First-principles data

At the GW (G0W0 from r2SCAN) level, CdGaSbTe [R3m] (start: r²SCAN) shows a calculated band gap of 0.7 eV. At the r2SCAN+rVV10 with HSE06 band edges level, Zr replacing Hf in HfS₂ [R3̄m] (in the growth regime where the defect forms most readily) shows a formation energy with Fermi level at valence band top (charge 0) of 0.11 eV. At the PBE0 level, a complex of Sc replacing Hf and Ta replacing Hf in ordered Hf₀.₅Zr₀.₅O₂ [Pc] (ordered mixed crystal) shows a transition level above valence band (+1/0) of 0.96 eV and a transition level above valence band (0/-1) of 5.21 eV. According to r2SCAN, Sc₄SiC₂S [P6̄m2] has a field gradient Vzz (Si) of -11.1 ×10²¹ V/m², a field gradient's asymmetry (Si) of 0.00, a field gradient Vzz (C) of 0.39 ×10²¹ V/m², a field gradient's asymmetry (C) of 0.00, a field gradient Vzz (S) of 2.62 ×10²¹ V/m² and a field gradient's asymmetry (S) of 0.00.